r²SCAN predicts that Ga1 Nd3 O6 (Cmc21, No. 36) has a calculated density of 6.65 g/cm³ and a ΔE vs. competing phases of -21 meV per atom.
r2SCAN+rVV10 predicts that Ag2 Se1 (Cmcm, No. 63) has a calculated density of 8.02 g/cm³ and a cohesive energy per atom of 3.11 eV/atom. Measurements on Ag2 Se1 (P212121) find a density of 8.187 g/cm³ and a cohesive energy of 2.91 eV per atom (heats of formation).
r2SCAN+rVV10 gives LiY3Ir2I2 (R-3m) a calculated density of 7.31 g/cm³, a ΔE vs. competing phases of 86 meV per atom and a cohesive energy per atom of 5.11 eV/atom.
PBE gives Cl1 Mn2 N1 (Pna21, No. 33) a calculated density of 3.99 g/cm³, a ΔE vs. competing phases of 239 meV per atom and a cohesive energy per atom of 3.99 eV/atom.
r2SCAN+rVV10 gives C2 Cl5 La4 (P2/m, No. 10) a calculated density of 4.53 g/cm³, a cohesive energy per atom of 5.52 eV/atom and a DOS(EF) of 0.139 per eV per atom.
r2SCAN+D4 gives C3H3S2I (Cmcm, No. 63) a calculated density of 2.12 g/cm³ and a ΔE vs. competing phases of 178 meV per atom.
r²SCAN gives NbIrSi (Pnma) a calculated density of 11.72 g/cm³, a ΔE vs. competing phases of -209 meV per atom, a cohesive energy per atom of 7.01 eV/atom and a DOS(EF) of 0.19 per eV per atom.
r²SCAN gives P1 Ru1 V1 (Pnma, No. 62) a calculated density of 7.65 g/cm³, a cohesive energy per atom of 5.58 eV/atom and a DOS(EF) of 0.27 per eV per atom.
PBEsol gives Mg6Bi3As (Cm) a calculated density of 5.434 g/cm³, a mean NN distance of 2.814 angstrom, an a of 16.29 angstrom, a cell length b of 4.589 angstrom, a cell parameter along the c axis of 7.852 angstrom and a cell angle beta (conventional cell) of 118.0 °.
r²SCAN predicts that B1 La1 O3 (Pm-3m, No. 221) has a calculated density of 7.00 g/cm³, a ΔE vs. competing phases of 964 meV per atom and a cohesive energy per atom of 6.11 eV/atom. Experiment gives B1 La1 O3 (high-temperature monoclinic, P21/m) a density of 5.06 g/cm³ (directly measured density).
r2SCAN+D4 predicts that Cu1 S1 Te1 Y1 (P21/c, No. 14) has a calculated density of 6.05 g/cm³ and a ΔE vs. competing phases of 24 meV per atom.
PBE gives Cs2Cr3S4 (Fmm2) a calculated density of 3.68 g/cm³, a ΔE vs. competing phases of 57 meV per atom and a cohesive energy per atom of 3.70 eV/atom.
r2SCAN+rVV10 gives Na2 O2 (Pa-3, No. 205) a calculated density of 2.44 g/cm³, a ΔE vs. competing phases of 74 meV per atom and a cohesive energy per atom of 3.15 eV/atom. In the lab, Na2 O2 (hexagonal, P-62m) shows a density of 2.6 g/cm³.
PBE gives Co7 N1 P1 (F-43m, No. 216) a calculated density of 8.19 g/cm³, a ΔE vs. competing phases of 193 meV per atom, a cohesive energy per atom of 4.88 eV/atom and a DOS(EF) of 1.12 per eV per atom.
r²SCAN predicts that Ca1 Mn1 Ni2 P2 (P-3m1, No. 164) has a calculated density of 5.15 g/cm³, a cohesive energy per atom of 4.38 eV/atom and a DOS(EF) of 0.42 per eV per atom.
r2SCAN+rVV10 predicts that P2 Y1 (P21/c, No. 14) has a calculated density of 4.25 g/cm³, a ΔE vs. competing phases of 41 meV per atom, a cohesive energy per atom of 5.04 eV/atom and a DOS(EF) of 0.03 per eV per atom.
r²SCAN predicts that La2 Pt1 Rh1 (Pm-3m, No. 221) has a calculated density of 10.11 g/cm³, a cohesive energy per atom of 5.67 eV/atom and a DOS(EF) of 0.44 per eV per atom.
r²SCAN predicts that Ti2Cd7B2 (P-6m2) has a calculated density of 7.83 g/cm³, a ΔE vs. competing phases of 10 meV per atom, a cohesive energy per atom of 2.97 eV/atom and a DOS(EF) of 0.36 per eV per atom.
r²SCAN predicts that CsCl-type YIn has a calculated density of 6.39 g/cm³, a ΔE vs. competing phases of 19 meV per atom and a DOS(EF) of 0.45 per eV per atom.
r²SCAN predicts that Mn2 O3 (R-3, No. 148) has a calculated density of 5.23 g/cm³, a ΔE vs. competing phases of 4 meV per atom and a cohesive energy per atom of 5.06 eV/atom. As measured, Mn2 O3 (phase not stated) has a cohesive energy of 4.71 eV per atom (heats of formation). As measured, Mn2 O3 (α, Ia-3) has a density of 4.89 g/cm³ (298 K).
r²SCAN predicts that half-Heusler TiCoAs has a calculated density of 7.00 g/cm³, a ΔE vs. competing phases of -153 meV per atom and a cohesive energy per atom of 4.95 eV/atom.
r²SCAN predicts that In1 Se2 Ta1 (P-6m2, No. 187) has a calculated density of 8.15 g/cm³, a ΔE vs. competing phases of 32 meV per atom, a cohesive energy per atom of 4.57 eV/atom and a DOS(EF) of 0.49 per eV per atom.
PBE gives In2 Li1 Pt1 (Fm-3m, No. 225) a calculated density of 9.87 g/cm³, a ΔE vs. competing phases of -22 meV per atom, a cohesive energy per atom of 3.44 eV/atom and a DOS(EF) of 0.25 per eV per atom.
r²SCAN gives Li1 Pb2 Rh3 (P6/mmm, No. 191) a calculated density of 10.04 g/cm³, a cohesive energy per atom of 3.97 eV/atom and a DOS(EF) of 0.80 per eV per atom.
r²SCAN gives Cu2 O5 S1 (Fddd, No. 70) a calculated density of 4.47 g/cm³ and a cohesive energy per atom of 4.18 eV/atom. Experimentally, Cu2 O5 S1 (dolerophanite, C2/m) has a density of 4.17 g/cm³.
r2SCAN+rVV10 gives Al1 Ni1 Si2 (R-3m, No. 166) a calculated density of 3.89 g/cm³, a ΔE vs. competing phases of 16 meV per atom, a cohesive energy per atom of 4.95 eV/atom and a DOS(EF) of 0.22 per eV per atom.
r²SCAN predicts that Ca1 Mn2 O6 Os1 (P1, No. 1) has a calculated density of 6.28 g/cm³ and a cohesive energy per atom of 5.36 eV/atom.
r²SCAN predicts that B1 Pt3 Sr1 (Fd-3m, No. 227) (NM calculation) has a calculated density of 12.06 g/cm³, a cohesive energy per atom of 5.41 eV/atom and a DOS(EF) of 0.38 per eV per atom.
r2SCAN+rVV10 predicts that Cl5 K3 Tl2 (P4/mmm, No. 123) has a calculated density of 4.40 g/cm³ and a cohesive energy per atom of 3.24 eV/atom.
vdW-DF3-opt2 predicts that Ag1 Cd2 F6 Nb1 (R-3, No. 148) (NM calculation) has a calculated density of 5.74 g/cm³ and a DOS(EF) of 0.089 per eV per atom.
r²SCAN gives Li1 N1 O1 Si1 (P3m1, No. 156) a calculated density of 2.88 g/cm³, a ΔE vs. competing phases of 138 meV per atom and a cohesive energy per atom of 5.37 eV/atom.
r²SCAN gives Be1 Ga2 Te5 Zn1 (P1, No. 1) (NM calculation) a calculated density of 5.42 g/cm³ and a cohesive energy per atom of 2.93 eV/atom.